DFT results

formula & space group & theory & result \\
\hline
InAg$_{4}$F$_{7}$ & #2 & r2SCAN + spin-orbit coupling & spin splitting of the valence band 0.00 meV; α (VB spin splitting) 0.00 eV Å; spin-orbit-induced spin splitting in the conduction band 0.00 meV; SOC-induced spin-splitting parameter α (conduction band) 0.00 eV Å \\
Na2LiHgF6 & P1 & r²SCAN & magnitude of the spin contribution to the mercury magnetic moment in the presence of SOC 0.33 Bohr magnetons; net spin magnetisation including spin-orbit coupling 0.97 μB per formula unit \\
GaInF$_{6}$ & #148 & r²SCAN & V/N 13 Å³/atom \\
Rb2TaCl6 & I4/mmm & r2SCAN+rVV10 shifted to the HSE06 gap & computed onset–gap separation (E$_{onset}$ − E$_{gap}$) 0.25 eV; photon energy hν at the 10 per micron onset of direct absorption 2.73 eV; α$_{dir}$(589 nm) 0.29 per μm; photovoltaic efficiency limit of a 0.5 μm film from direct optical transitions 6.8 % \\